First-principles data

[DFT-r2SCAN] SrYbAg2Sb2 (P3m1), no spin: ρ_calc = 7.49 g cm⁻³, E_coh = 3.26 eV per atom, Fermi-level density of states = 0.17 per eV per atom
[r²SCAN+rVV10] Gd2SnS5 (Pbam): ρ_calc = 5.88 g cm⁻³, decomposition energy ΔEd (compound minus competing phases) = -11 meV atom⁻¹, E_coh = 5.13 eV per atom; vs expt.: density 5.907 g/cm³ (orthorhombic, from X-ray cell)
[DFT-r2SCAN] ReTi2B6 (P-6m2): ρ_calc = 6.99 g cm⁻³, decomposition energy ΔEd (compound minus competing phases) = 246 meV atom⁻¹, E_coh = 6.66 eV per atom, Fermi-level density of states = 0.20 per eV per atom
[r²SCAN+U] Cr4GdO12 (R3): ρ_calc = 3.41 g cm⁻³
[DFT-r2SCAN] KNO2 (potassium nitrite) (Cm): ρ_calc = 1.95 g cm⁻³, decomposition energy ΔEd (compound minus competing phases) = 16 meV atom⁻¹, E_coh = 3.81 eV per atom; vs expt.: density 1.915 g/cm³ (monoclinic)
[DFT-PBEsol] CuCaH3 (Pm-3m): ρ_calc = 3.91 g cm⁻³, Fermi-level density of states = 0.04 per eV per atom
[DFT-r2SCAN] Hf6Cu3Al4 (C2/m): ρ_calc = 10.18 g cm⁻³, E_coh = 5.31 eV per atom, Fermi-level density of states = 0.53 per eV per atom
[r²SCAN+rVV10] Zn3LaP3 (R3m): ρ_calc = 5.04 g cm⁻³, decomposition energy ΔEd (compound minus competing phases) = 13 meV atom⁻¹, E_coh = 3.59 eV per atom
[r²SCAN+rVV10] Al3In2K2F13 (P2/m): ρ_calc = 3.52 g cm⁻³, decomposition energy ΔEd (compound minus competing phases) = 60 meV atom⁻¹, E_coh = 4.81 eV per atom
[r²SCAN+rVV10] TlCuSO5H (P21/m): ρ_calc = 5.61 g cm⁻³, decomposition energy ΔEd (compound minus competing phases) = -4 meV atom⁻¹, E_coh = 4.16 eV per atom
[DFT-r2SCAN] Ga4Mo (Im-3m): ρ_calc = 6.26 g cm⁻³, E_coh = 3.57 eV per atom, Fermi-level density of states = 0.04 per eV per atom
[r²SCAN+rVV10] Rh6Sc2C (Fm-3m): ρ_calc = 9.64 g cm⁻³, decomposition energy ΔEd (compound minus competing phases) = -104 meV atom⁻¹, E_coh = 6.34 eV per atom, Fermi-level density of states = 0.55 per eV per atom
[r²SCAN+rVV10] Zr2PTe2 (P-3m1): ρ_calc = 6.09 g cm⁻³, decomposition energy ΔEd (compound minus competing phases) = 5 meV atom⁻¹, E_coh = 5.39 eV per atom, Fermi-level density of states = 0.33 per eV per atom
[DFT-PBEsol] ReZn4 (I4/m): ρ_calc = 10.76 g cm⁻³, Fermi-level density of states = 0.73 per eV per atom
[DFT-r2SCAN] beta-niobium monohydride: ρ_calc = 7.51 g cm⁻³, decomposition energy ΔEd (compound minus competing phases) = -17 meV atom⁻¹, E_coh = 4.66 eV per atom, Fermi-level density of states = 0.25 per eV per atom; vs expt.: NbH (phase not stated): density 7.6 g/cm³
[DFT-r2SCAN] Cu3K3Sb2 (R-3m): ρ_calc = 4.07 g cm⁻³, decomposition energy ΔEd (compound minus competing phases) = 66 meV atom⁻¹, E_coh = 2.71 eV per atom
[r²SCAN+rVV10] Ba2OS (R-3m): ρ_calc = 5.11 g cm⁻³, decomposition energy ΔEd (compound minus competing phases) = 85 meV atom⁻¹, E_coh = 5.15 eV per atom
[DFT-r2SCAN] Cs4N9Br (Im-3): ρ_calc = 3.60 g cm⁻³, decomposition energy ΔEd (compound minus competing phases) = 5 meV atom⁻¹, E_coh = 3.82 eV per atom
[DFT-r2SCAN] Zr3TiPb2N2 (P3m1): ρ_calc = 9.18 g cm⁻³, E_coh = 5.70 eV per atom, Fermi-level density of states = 0.47 per eV per atom
[r²SCAN+U] FeP2O4F4 (C2): ρ_calc = 2.55 g cm⁻³, decomposition energy ΔEd (compound minus competing phases) = -23 meV atom⁻¹
[DFT-r2SCAN] Ti4CaO9 (P4): ρ_calc = 3.98 g cm⁻³, E_coh = 6.48 eV per atom
[DFT-PBEsol] NbV2HfN4 (P-6m2) (remark: doubtful): ρ_calc = 9.236 g cm⁻³
[DFT-r2SCAN] LiMgF3 (R-3): ρ_calc = 2.92 g cm⁻³, E_coh = 4.72 eV per atom
[r²SCAN+rVV10] AuTlSe3 (C2/c): ρ_calc = 7.80 g cm⁻³, E_coh = 2.99 eV per atom